{"formula": "SnZr2N4", "sg": "Fd-3m", "xc": "r2SCAN+rVV10", "volume of the unit cell (56 atoms) [Å³]": 754.9, "volume per atom [Å³]": 13.48}
{"formula": "CsTlTa2S6", "sg": "P3m1", "xc": "r²SCAN", "cell volume V [Å³]": 270.4, "number of atoms in the cell": 10, "volume per atom [Å³]": 27.04}